Formula & Space group & Method & Result \\
\hline
Ge2STe3 & Cm & SCAN+rVV10 & unit cell volume 398.0 Å³; number of formula units Z 2 \\
MgTiO3 (magnesium titanate) & P4mm, no. 99 & PBE+D3(BJ) & volume of the conventional unit cell 62.31 Å³; number of atoms in the cell 5 \\
Mg2PI & P3m1, no. 156 & rSCAN & cell volume 122.3 Å³; number of formula units Z 1 \\
SrRh3P2 & C2/m, no. 12 & GGA-PBEsol & conventional cell volume (Z = 6) 567.4 Å³ \\
CdHgSe2 & P-4m2 & PBE+D3(BJ) & conventional cell volume 116.8 Å³; number of formula units Z 1 \\
Y3ZnIn2 & P4/mmm & r²SCAN+SOC & unit cell volume (Z = 1) 150.8 Å³ \\
Sn2Zn2SeTe3 & Cm, no. 8 & PET-MAD-S 1.6 (machine-learned potential) & unit cell volume 445.2 Å³; number of atoms in the cell 16 \\
Co4PdPtNi8 & P2/m, no. 10 & MACE-MPA-0 (machine-learned potential) & unit-cell volume (14 atoms) 165.0 Å³ \\
Y3NiIn3Ga2 & P-62m, no. 189 & r²SCAN & conventional cell volume (9 atoms) 193.5 Å³ \\
Ca2RhPt3Si4 & P-4m2, no. 115 & r²SCAN & volume of the unit cell 170.4 Å³; number of atoms in the cell 10; volume per atom 17.04 Å³ \\
body-centered cubic titanium & - & PET-OMat-S (machine-learned potential) & volume of the unit cell 34.48 Å³; number of atoms in the cell 2; volume per atom 17.24 Å³ \\
HgPb3Se3Te & R3m & HSE & volume of the unit cell (hexagonal axes) 778.4 Å³; number of formula units Z 3; volume per atom 32.43 Å³ \\
TaNb3Pt5 & Imm2, no. 44 & r²SCAN & unit cell volume (18 atoms) 293.7 Å³ \\
Ta2Mo3 & I4/mmm & HSE & unit cell volume (Z = 2) 163.1 Å³ \\
CsBiMn2Br8 & R32, no. 155 & r²SCAN+U+rVV10 & unit cell volume (hexagonal axes, Z = 3) 1220 Å³ \\
KN2SO2F5 & P21/m, no. 11 & r²SCAN+rVV10 & unit-cell volume (Z = 2) 277.9 Å³ \\